Calculated properties

NaLi3Mg4F12 in Im-3 / r2SCAN meta-GGA / Li–F nearest-neighbor distance: 1.96 angstrom / Mg–F nearest-neighbor distance: 1.97 angstrom / Na–F nearest-neighbor distance: 2.64 angstrom
monoclinic Sr2UNpS6 in P2_1/c / r2SCAN+rVV10 / Np–S nearest-neighbor distance: 2.67 angstrom / U–S nearest-neighbor distance: 2.68 angstrom / Sr–S nearest-neighbor distance: 2.97 angstrom
tetragonal BaPt2ZnIn in I-4m2 / r2SCAN meta-GGA / Pt–In nearest-neighbor distance: 2.69 angstrom / Pt–Zn nearest-neighbor distance: 2.69 angstrom / Ba–Pt nearest-neighbor distance: 3.41 angstrom
CsRbTl2F4 in P2/m / r2SCAN meta-GGA / Tl–F nearest-neighbor distance: 2.78 angstrom / Rb–F nearest-neighbor distance: 2.85 angstrom / Cs–F nearest-neighbor distance: 2.92 angstrom
rhombohedral Mg3NiCl8 in R-3m / r2SCAN+U+rVV10 / Ni–Cl nearest-neighbor distance: 2.43 angstrom / Mg–Cl nearest-neighbor distance: 2.48 angstrom
trigonal Hg2ReF6 in P-31m / r2SCAN+rVV10 / Re–F nearest-neighbor distance: 1.88 angstrom / dNN(Hg–Hg): 2.81 angstrom
monoclinic C2H4N4O2S2 in P2_1/c / r2SCAN+rVV10 / H–N nearest-neighbor distance: 1.01 angstrom / C–N nearest-neighbor distance: 1.29 angstrom / O–S nearest-neighbor distance: 1.44 angstrom / C–S nearest-neighbor distance: 1.73 angstrom
tetragonal NbAuZn in P4/nmm / r2SCAN meta-GGA / dNN(Zn–Zn): 2.66 angstrom / Au–Zn nearest-neighbor distance: 2.75 angstrom / dNN(Nb–Nb): 2.88 angstrom
monoclinic La4IrGe in P2_1/m / r2SCAN meta-GGA / La–Ir nearest-neighbor distance: 2.84 angstrom / La–Ge nearest-neighbor distance: 3.14 angstrom
monoclinic La3Au8Al3 in C2/m / r2SCAN meta-GGA / Au–Al nearest-neighbor distance: 2.53 angstrom / La–Au nearest-neighbor distance: 3.09 angstrom
orthorhombic SrCo2Sn8 in Cccm / r2SCAN meta-GGA / Co–Sn nearest-neighbor distance: 2.53 angstrom / dNN(Sn–Sn): 2.91 angstrom / Sr–Sn nearest-neighbor distance: 3.46 angstrom
tetragonal Mn2PdCuN in P4/mmm / r2SCAN meta-GGA / Cu–N nearest-neighbor distance: 1.93 angstrom / Mn–N nearest-neighbor distance: 1.99 angstrom / Mn–Pd nearest-neighbor distance: 2.77 angstrom
monoclinic CrPd2Pt8 in C2/m / r2SCAN meta-GGA / Cr–Pt nearest-neighbor distance: 2.68 angstrom / dNN(Pt–Pt): 2.72 angstrom / Pd–Pt nearest-neighbor distance: 2.75 angstrom
monoclinic Y2RuZn2 in C2/m / r2SCAN meta-GGA / Ru–Zn nearest-neighbor distance: 2.53 angstrom / dNN(Zn–Zn): 2.57 angstrom / Y–Ru nearest-neighbor distance: 2.86 angstrom
Rb2NaPbF6 in I4/m / r2SCAN meta-GGA / Pb–F nearest-neighbor distance: 2.23 angstrom / Na–F nearest-neighbor distance: 2.26 angstrom / Rb–F nearest-neighbor distance: 2.92 angstrom
orthorhombic YZn2Al in Cmcm / r2SCAN meta-GGA / dNN(Zn–Zn): 2.41 angstrom / Zn–Al nearest-neighbor distance: 2.46 angstrom / Y–Al nearest-neighbor distance: 3.12 angstrom
Cs2GeP4O13 in P-1 / r2SCAN meta-GGA / P–O nearest-neighbor distance: 1.47 angstrom / Ge–O nearest-neighbor distance: 1.87 angstrom / Cs–O nearest-neighbor distance: 2.95 angstrom
orthorhombic Y2Pd4Ga3 in Cmce / r2SCAN meta-GGA / Pd–Ga nearest-neighbor distance: 2.53 angstrom / Y–Pd nearest-neighbor distance: 2.99 angstrom
monoclinic Pd2Cu4Au3 in C2/m / r2SCAN meta-GGA / Cu–Au nearest-neighbor distance: 2.61 angstrom / Pd–Cu nearest-neighbor distance: 2.61 angstrom
orthorhombic CsNd2CuSe4 in Cmcm / r2SCAN+rVV10 / Cu–Se nearest-neighbor distance: 2.46 angstrom / Nd–Se nearest-neighbor distance: 2.89 angstrom / Cs–Se nearest-neighbor distance: 3.45 angstrom
Ag3IrCl2F6 in C2/m / r2SCAN meta-GGA / Ir–F nearest-neighbor distance: 1.89 angstrom / Ag–Cl nearest-neighbor distance: 2.46 angstrom / Ag–F nearest-neighbor distance: 2.51 angstrom
Rh3Pt7 in C2/m / r2SCAN meta-GGA / Rh–Pt nearest-neighbor distance: 2.72 angstrom / dNN(Pt–Pt): 2.75 angstrom
Fe3Co2Rh2 in R-3m / r2SCAN meta-GGA / dNN(Fe–Fe): 2.40 angstrom / Fe–Co nearest-neighbor distance: 2.49 angstrom / Fe–Rh nearest-neighbor distance: 2.54 angstrom
hexagonal CeIr5 in P6/mmm / r2SCAN meta-GGA / dNN(Ir–Ir): 2.63 angstrom / Ce–Ir nearest-neighbor distance: 3.04 angstrom
monoclinic Li4Ge9O20 in C2 / r2SCAN meta-GGA / Ge–O nearest-neighbor distance: 1.73 angstrom / Li–O nearest-neighbor distance: 1.90 angstrom
monoclinic In2PaCl6 in P2_1/c / r2SCAN+rVV10 / Pa–Cl nearest-neighbor distance: 2.64 angstrom / In–Cl nearest-neighbor distance: 3.17 angstrom
rhombohedral Li4Pa3NpSe8 in R-3m / r2SCAN meta-GGA / Li–Se nearest-neighbor distance: 2.82 angstrom / Pa–Se nearest-neighbor distance: 2.91 angstrom / Np–Se nearest-neighbor distance: 2.93 angstrom
tetragonal Cu7Ag3 in P4/mmm / r2SCAN meta-GGA / dNN(Cu–Cu): 2.46 angstrom / Cu–Ag nearest-neighbor distance: 2.69 angstrom / dNN(Ag–Ag): 2.85 angstrom
Rb3InP2 in P-1 / r2SCAN+rVV10 / In–P nearest-neighbor distance: 2.41 angstrom / Rb–P nearest-neighbor distance: 3.23 angstrom / dNN(Rb–Rb): 3.32 angstrom
orthorhombic PaFeSi in Cmcm / r2SCAN meta-GGA / Fe–Si nearest-neighbor distance: 2.34 angstrom / Pa–Fe nearest-neighbor distance: 2.42 angstrom
BaCuGaGe2 in I-4m2 / r2SCAN meta-GGA / Cu–Ge nearest-neighbor distance: 2.60 angstrom / Ga–Ge nearest-neighbor distance: 2.60 angstrom / Ba–Ge nearest-neighbor distance: 3.44 angstrom
monoclinic Y5NS5 in C2/m / r2SCAN meta-GGA / Y–N nearest-neighbor distance: 2.47 angstrom / Y–S nearest-neighbor distance: 2.64 angstrom